Simulation summary

## monoclinic Ag₄Sr₃Ge₂ (C2/m, monoclinic)
DFT-r2SCAN results
nearest-neighbour Ag–Ge distance: 2.56 Å
nearest-neighbour Sr–Ag distance: 3.30 Å

## orthorhombic Ir₃Ru₃Nb₂ (Pmmm, orthorhombic)
DFT-r2SCAN results
nearest-neighbour Nb–Ru distance: 2.73 Å
smallest iridium–iridium separation d_min: 2.74 Å
nearest-neighbour Ru–Ir distance: 2.74 Å